DFT results

[PBEsol] reidite (ZrSiO₄): lowest optical phonon at the zone centre (negative if imaginary) = 198.5 cm⁻¹, mean linear thermal expansion coefficient at 300 K = 4.339 10⁻⁶/K, mean Grüneisen parameter at 300 K = 1.110, heat capacity at constant pressure at 300 K = 100.32 J/(mol K), entropy at 298.15 K = 79.32 J/(mol K) [experimental value: ZrSiO4 (phase not stated): linear thermal expansion coefficient 4.2 10⁻⁶/K; ZrSiO4 (zircon, I41/amd): Grüneisen parameter 0.89 (from thermal expansion, bulk modulus and specific heat, from elastic constants), heat capacity 98.4 J/(mol K) (298 K), standard entropy 84 J/(mol K) (298 K)]